Calculated properties

Ca4 Ru1 Zn1 [#15] was studied in DFT-r2SCAN, where its ħω_p (intraband, unscreened) equals 2.63 eV, its lowest of the three principal unscreened plasma energies equals 2.41 eV, its lowest-energy plasmon equals 9.57 eV, its −Re(ε)/Im(ε) at a wavelength of 633 nm equals 0.78, its solar absorptance at zero transmittance equals 37 % and its T_vis of a 10 nm film equals 40 %.

Cl1 I5 Tl2 Zr1 [#107] was studied in r²SCAN+rVV10, where its minimum Zr–Cl interatomic distance equals 2.41 Å, its minimum Zr–I interatomic distance equals 2.82 Å and its minimum Tl–I interatomic distance equals 3.65 Å.

Within DFT-r2SCAN, Ag1 Mg2 Sr1 [#63] is found to have a position of the reflectivity dip of 640 nm and a dip reflectivity R_dip of 57 %.

Hf4 Nb1 Sn3 [#140] was studied in DFT-r2SCAN, where its 400–700 nm absorption cross section per volume of a sphere in water in the small-particle limit equals 12 μm²/μm³ and its 700–1350 nm absorption cross section per volume of a sphere in water in the small-particle limit equals 6.4 μm²/μm³.